First-principles data

Task: estimate the DFT (PBEsol) result for BaGa2Si2O8 (P-3).
Answer: unit cell volume 197.4 Å³, number of atoms in the cell 13 and volume per atom 15.18 Å³

Task: estimate the DFT (PBEsol) result for CdO8S2Sr (#38).
Answer: cell volume (24 atoms) 318.9 Å³

Q: What does DFT (r2SCAN) give for Bi2O2S (Pnnm) (remark: doubtful: the cell may not be fully relaxed)?
A: The volume of the unit cell is 177.7 Å³ and the number of formula units Z is 2.

Q: What does PW91 give for TiSi (Fm-3m)?
A: The unit-cell volume (Z = 4) is 133.1 Å³.

Q: What does DFT (r2SCAN) give for La3N6W2 (#139)?
A: The unit cell volume is 320.8 Å³ and the number of formula units Z is 2.

Task: estimate the HSE12 result for Na2O4W (#121).
Answer: unit cell volume (14 atoms) 267.5 Å³ and volume per atom 19.11 Å³

Q: What does SevenNet-0 (machine-learned potential) give for C2MoReSe2 (#10) (remark: doubtful: it relaxed to a cell whose proportions differ from the given one's by over 8%)?
A: The unit cell volume is 98.07 Å³ and the number of atoms in the cell is 6.

Q: What does DFT (PBEsol) give for AgBaGa2In (#44)?
A: The unit-cell volume is 238.2 Å³ and the number of atoms in the cell is 10.

Task: estimate the DFT (r2SCAN) result for Pt8WZn2 (#12).
Answer: unit cell volume (Z = 2) 329.3 Å³ and volume per atom 14.97 Å³

Q: What does r2SCAN+D3(BJ) give for half-Heusler LiZnAs (F-43m)?
A: The unit cell volume is 200.9 Å³ and the number of atoms in the cell is 12.

Q: What does PBE+D3(BJ) give for InGaSSe (Cm)?
A: The unit cell volume is 403.4 Å³ and the number of formula units Z is 4.

Task: estimate the DFT (PBEsol) result for Co2NiRu3 (#38).
Answer: unit-cell volume (12 atoms) 142.7 Å³

Task: estimate the DFT (r2SCAN) result for chalcopyrite MgSb2Si.
Answer: unit cell volume (16 atoms) 483.3 Å³

Q: What does DFT (LDA) give for K2OSe (#186)?
A: The cell volume V is 182.0 Å³ and the number of atoms in the cell is 8.

Task: estimate the PET-MAD-S 1.6 (machine-learned potential) result for WC-type TeZr.
Answer: cell volume 48.77 Å³, number of formula units Z 1 and volume per atom 24.39 Å³

Task: estimate the DFT (PBEsol) result for fcc Co.
Answer: cell volume (4 atoms) 42.12 Å³

Task: estimate the MACE-MPA-0 (machine-learned potential) result for FeGeSi (#69).
Answer: cell volume (24 atoms) 321.7 Å³

Q: What does DFT (r2SCAN) give for InIr3V2 (#123)?
A: The conventional cell volume (Z = 1) is 88.15 Å³ and the volume per atom is 14.69 Å³.

Q: What does SevenNet-l3i5 (machine-learned potential) give for Se2SnZn (#6)?
A: The unit cell volume is 110.7 Å³ and the number of atoms in the cell is 4.

Task: estimate the r2SCANh result for half-Heusler CoHfSb.
Answer: unit-cell volume 217.1 Å³ and number of atoms in the cell 12

Task: estimate the r2SCAN+rVV10 result for CuGaOS (#14).
Answer: unit cell volume 263.0 Å³ and number of atoms in the cell 16

Q: What does DFT (r2SCAN) give for TaZn5 (#189)?
A: The volume of the unit cell is 87.55 Å³ and the number of atoms in the cell is 6.

Task: estimate the PET-OMAD-S (machine-learned potential) result for β-BrCu (#186).
Answer: unit cell volume (4 atoms) 87.22 Å³

Q: What does DFT (PBE) give for La-123 (Ba2Cu3LaO7)?
A: The unit cell volume is 184.7 Å³, the number of atoms in the cell is 13 and the volume per atom is 14.21 Å³.